formula	space group	functional	result
CoSi	No. 62	DFT (LDA)	volume of the conventional unit cell (Z = 4) 88.29 Å³
SrHgSbH	P3m1	r2SCANh	volume of the conventional unit cell 95.44 Å³; number of atoms in the cell 4
Zr$_2$CN	No. 59	PET-MAD-S 1.6 (machine-learned potential)	volume of the conventional unit cell (16 atoms) 200.7 Å³; volume per atom 12.54 Å³
IrB	No. 187	DFT-PBEsol	volume of the conventional unit cell 21.27 Å³; number of atoms in the cell 2
alpha-Si$_3$N$_4$	No. 159	MACE-MPA-0 (machine-learned potential)	volume of the conventional unit cell 298.0 Å³; number of atoms in the cell 28
Pd$_2$Au$_4$In$_5$Sn$_3$	No. 1	PET-OMAD-S (machine-learned potential)	volume of the conventional unit cell 305.1 Å³; number of formula units Z 1; volume per atom 21.79 Å³
Mn$_3$Ru	No. 123	DFT (r2SCAN)	volume of the conventional unit cell (Z = 1) 55.52 Å³; volume per atom 13.88 Å³
TaCoPt₂Al₄ intermetallic	P4/mmm	MACE-MPA-0 (machine-learned potential)	volume of the conventional unit cell (Z = 1) 116.0 Å³
GaGe$_2$Sb	No. 160	DFT (r2SCAN)	volume of the conventional unit cell (hexagonal axes, 12 atoms) 311.2 Å³
Mn$_3$NiPt$_{12}$	No. 123	DFT (r2SCAN)	volume of the conventional unit cell 236.6 Å³; number of formula units Z 1; volume per atom 14.79 Å³
BeAg₂SiTe₃Se	P1	DFT-PBEsol	volume of the conventional unit cell 206.2 Å³; number of atoms in the cell 8
SrScGa	No. 129	DFT (r2SCAN)	volume of the conventional unit cell (6 atoms) 172.0 Å³
LaPd2Al	Pmmn	DFT-PBEsol	volume of the conventional unit cell (Z = 2) 163.2 Å³; volume per atom 20.41 Å³
hexagonal diamond Si	P63/mmc	DFT-PBE	volume of the conventional unit cell 82.01 Å³; number of atoms in the cell 4
RuAl	No. 123	PET-OMat-S (machine-learned potential)	volume of the conventional unit cell (2 atoms) 27.14 Å³
Hg$_4$Al	No. 71	DFT-PBEsol	volume of the conventional unit cell 218.6 Å³; number of formula units Z 2
RbBaNbO4	P212121	DFT (r2SCAN)	volume of the conventional unit cell (Z = 4) 537.3 Å³; volume per atom 19.19 Å³
Hg$_2$In$_2$Te	No. 166	r2SCAN+rVV10	volume of the conventional unit cell (hexagonal axes) 423.6 Å³; number of formula units Z 3
Nb3GaC	Cmcm	DFT (r2SCAN)	volume of the conventional unit cell (20 atoms) 297.4 Å³; volume per atom 14.87 Å³
ZrReSi	No. 189	DFT-PBEsol	volume of the conventional unit cell 141.8 Å³; number of atoms in the cell 9
AuNi$_2$	No. 139	DFT-PBEsol	volume of the conventional unit cell 75.92 Å³; number of formula units Z 2; volume per atom 12.65 Å³
δ′-LiAl3	Pm-3m	revPBE+D3	volume of the conventional unit cell 60.68 Å³; number of formula units Z 1
PdF2-type MgF$_2$	-	DFT (r2SCAN)	volume of the conventional unit cell (12 atoms) 120.2 Å³
Ca$_2$SeS	No. 122	r2SCAN+rVV10	volume of the conventional unit cell 522.9 Å³; number of formula units Z 4; volume per atom 32.68 Å³